Calculated properties

Q: What does HSE06+D3(BJ) give for VCu2Te4 (P-42m, No. 111)?
A: The volume of the conventional unit cell is 177.0 Å³ and the number of formula units Z is 1.

Task: estimate the r²SCAN result for GaBe8Co (R3m, No. 160).
Answer: volume of the conventional unit cell (hexagonal axes, 90 atoms) 772.2 Å³

Task: estimate the r²SCAN result for Sr3Ba3SSe3Te2 (Cm, No. 8).
Answer: volume of the conventional unit cell 850.4 Å³ and number of formula units Z 2

Task: estimate the r²SCAN result for xonotlite (Ca6Si6O19H2) (P-1, No. 2).
Answer: volume of the conventional unit cell 440.9 Å³, number of formula units Z 1 and volume per atom 13.36 Å³

Task: estimate the LDA result for YSn2Pb (P4/mmm).
Answer: volume of the conventional unit cell 100.2 Å³ and number of atoms in the cell 4

Task: estimate the r²SCAN result for Ir4Os2Mn3 (I4/mmm, No. 139).
Answer: volume of the conventional unit cell (18 atoms) 247.9 Å³ and volume per atom 13.77 Å³

Task: estimate the PBEsol result for Al8Ru4Y (I4/mmm, No. 139).
Answer: volume of the conventional unit cell (26 atoms) 404.9 Å³

Task: estimate the PBE result for AlIr2CeSi (P4/nmm, No. 129).
Answer: volume of the conventional unit cell 177.5 Å³, number of atoms in the cell 10 and volume per atom 17.75 Å³

Task: estimate the r2SCAN+U result for CsKMnF4 (I4mm).
Answer: volume of the conventional unit cell (14 atoms) 257.2 Å³

Task: estimate the TPSS result for AlInN2 (R3m, No. 160).
Answer: volume of the conventional unit cell (hexagonal axes, 12 atoms) 157.6 Å³ and volume per atom 13.13 Å³

Q: What does PBEsol give for Ag3Y3Si2Ge (P-62m, No. 189)?
A: The volume of the conventional unit cell is 175.9 Å³ and the number of atoms in the cell is 9.

Q: What does r²SCAN give for K2MoO6Se (P21/c, No. 14)?
A: The volume of the conventional unit cell (Z = 4) is 655.6 Å³.

Task: estimate the SCAN+rVV10 result for TiPtGe (P63/mmc).
Answer: volume of the conventional unit cell (Z = 2) 89.57 Å³

Q: What does PBEsol give for VPSe (Immm, No. 71)?
A: The volume of the conventional unit cell (Z = 4) is 177.8 Å³ and the volume per atom is 14.81 Å³.

Q: What does PBEsol give for BeTe (F-43m)?
A: The volume of the conventional unit cell is 176.3 Å³ and the number of atoms in the cell is 8.

Q: What does r²SCAN give for C14 Laves phase Re2Zr?
A: The volume of the conventional unit cell is 208.1 Å³ and the number of formula units Z is 4.